DFT results

Formula & Space group & Case & Functional & Result \\
\hline
La$_{4}$MgZn & P4/mmm, No. 123 & - & DFT (r2SCAN) & L* 85; redness (a*) -1; yellowness (b*) 2; CIELAB chroma C* 3 \\
Pb2Mn2CrO9 & P-1 & - & r2SCAN+U and HSE06 & ν of the strongest IR band 470 cm^-1; I$_{IR}$ of the strongest band 1466 km/mol; total integrated IR intensity 12324 km/mol; frequency of the highest polar LO mode 977 cm^-1 \\
Pm-3n V3Si(110) on F-43m AlAs(110) & - & - & r2SCAN+rVV10 & closest atomic contact across the interface 2.39 Å; interfacial dipole -0.61 eV \\
Fr$_{2}$KSbI$_{6}$ & Fm-3m, No. 225 & - & r2SCAN+rVV10 & highest nuclear quadrupole resonance frequency of iodine 180 MHz \\
YZn$_{3}$N$_{3}$ & P6$_{3}$/mmc, No. 194 & O incorporated on the N sublattice, site 4f at 1/3 2/3 0.08 & hybrid DFT (HSE06) & (+/0) defect level above the top of the valence band 1.84 eV; (+/0) defect level below the bottom of the conduction band 0.00 eV \\
Hf4CoNiP2 & Pm & - & DFT (r2SCAN) & Co spin moment magnitude (with SOC) 0.56 Bohr magnetons \\
MgBe$_{2}$Zn$_{3}$Te$_{6}$ & P3m1, No. 156 & - & SevenNet-l3i5 (machine-learned potential) & elastic modulus C$_{44}$ 15.99 GPa; Poisson's ratio (Voigt–Reuss–Hill average) 0.306; aggregate compressional wave velocity V$_{P}$ 3.728 km s⁻¹; polycrystalline shear wave velocity 1.969 km s⁻¹; Debye temperature (elastic) 215.1 K \\
Pa$_{2}$O$_{2}$SeS$_{2}$ & R-3m, No. 166 & - & r2SCAN+rVV10 & electron effective mass in the ab plane 4.9 m₀; m$_{e}$* along c 3.8 m₀ \\